Computed values

EAM (force field) predicts that tetragonal Pd4Fe7PtCo4Ni4 in I4mm, no. 107 has a conventional cell volume (40 atoms) of 484.5 Å³.
r2SCAN meta-GGA gives PbF2 in Fm-3m a conventional cell volume (Z = 4) of 207.6 Å³.
r2SCAN+SOC gives tetragonal In7PSb6 in I-4m2, no. 119 a conventional cell volume (28 atoms) of 945.0 Å³ and a volume per atom of 33.75 Å³.
r2SCAN+D3(BJ) predicts that GaBNAs in P-6m2 has a conventional cell volume of 64.23 Å³ and a number of atoms in the cell of 4.
DFT (PBEsol) gives rhombohedral NiAg6 in R-3m, no. 166 a conventional cell volume (hexagonal axes) of 332.2 Å³ and a number of atoms in the cell of 21.
r2SCAN+SOC gives RhTeS2 in C2/m a conventional cell volume (Z = 2) of 169.9 Å³ and a volume per atom of 21.24 Å³.
r2SCAN meta-GGA gives Eu3Hf3Sb4 in Pmma a conventional cell volume (20 atoms) of 636.8 Å³.
DFT (PBEsol) predicts that trigonal Hf2ZrNbN4 in P3m1, no. 156 has a conventional cell volume (Z = 1) of 89.92 Å³.
r2SCAN meta-GGA predicts that orthorhombic Sc5As4Te in Immm, no. 71 has a conventional cell volume (20 atoms) of 429.4 Å³.
DFT (PBEsol) predicts that monoclinic Fe7Co2Al3 in C2/m, no. 12 has a conventional cell volume (24 atoms) of 269.4 Å³.
r2SCAN+SOC gives tetragonal NbV5Ir2 in P-4m2, no. 115 a conventional cell volume (Z = 1) of 112.7 Å³.
r2SCAN meta-GGA gives tetragonal SrHfO3 in I4/mcm a conventional cell volume (20 atoms) of 271.7 Å³ and a volume per atom of 13.59 Å³.
r2SCAN meta-GGA gives monoclinic Ga3N2 in Pm, no. 6 a conventional cell volume (Z = 16) of 1035 Å³.
PET-OMat-S (machine-learned potential) gives monoclinic Ge5SnN8 in Pm, no. 6 a conventional cell volume of 187.6 Å³, a number of formula units Z of 1 and a volume per atom of 13.40 Å³.
r2SCAN+U gives hexagonal Co2Mn3O8 in P63mc, no. 186 a conventional cell volume (Z = 2) of 264.4 Å³.
r2SCAN meta-GGA predicts that orthorhombic NbMoO2 in Pmn21, no. 31 has a conventional cell volume of 507.2 Å³ and a number of formula units Z of 10.
r2SCAN meta-GGA predicts that Zr3Cu2Zn in P4/mmm has a conventional cell volume of 106.1 Å³ and a number of atoms in the cell of 6.
r2SCAN meta-GGA predicts that orthorhombic K3Au5Tl in Imma, no. 74 has a conventional cell volume (Z = 4) of 949.3 Å³ and a volume per atom of 26.37 Å³.
r2SCAN meta-GGA gives orthorhombic Sc3CoAu in Fmmm, no. 69 a conventional cell volume (Z = 8) of 764.0 Å³.
SevenNet-0 (machine-learned potential) predicts that Mo3Re in Pm-3n has a conventional cell volume (8 atoms) of 126.6 Å³.
r2SCAN meta-GGA gives orthorhombic Ba3MnN4 in Pbca, no. 61 a conventional cell volume of 1257 Å³ and a number of formula units Z of 8.
r2SCAN+rVV10 predicts that Co2(CO3)Br2 in C2 has a conventional cell volume (16 atoms) of 257.3 Å³.
r2SCAN meta-GGA gives monoclinic TaW3SiP in C2, no. 5 a conventional cell volume of 174.0 Å³ and a number of formula units Z of 2.
DFT (PBE) gives zinc-blende ZnS in F-43m a conventional cell volume of 162.4 Å³ and a number of formula units Z of 4.
PET-OMat-S (machine-learned potential) predicts that rock-salt neodymium(III) nitride has a conventional cell volume (Z = 4) of 137.7 Å³ and a volume per atom of 17.21 Å³.
GAM gives tetragonal Cu2InGaSe4 in I-4, no. 82 a conventional cell volume of 410.0 Å³ and a number of formula units Z of 2.
DFT (PBEsol) predicts that cubic AgCu2Sb in F-43m, no. 216 has a conventional cell volume of 259.0 Å³, a number of formula units Z of 4 and a volume per atom of 16.19 Å³.
r2SCAN+D3(BJ) predicts that monoclinic Al2Ga2GeSb2Te in C2, no. 5 has a conventional cell volume of 440.5 Å³ and a number of atoms in the cell of 16.
r2SCAN+U gives tetragonal CsBa2Cr2F11 in I4/mmm, no. 139 a conventional cell volume of 551.4 Å³, a number of formula units Z of 2 and a volume per atom of 17.23 Å³.
r2SCAN meta-GGA gives Sr2YNbO6 in P21/c a conventional cell volume (Z = 2) of 281.8 Å³.
PET-MAD-S 1.6 (machine-learned potential) predicts that monoclinic aluminum orthoniobate has a conventional cell volume of 282.3 Å³, a number of formula units Z of 4 and a volume per atom of 11.76 Å³.
r2SCAN meta-GGA gives orthorhombic TiNbRu2Co2 in Imm2, no. 44 a conventional cell volume (Z = 2) of 164.5 Å³.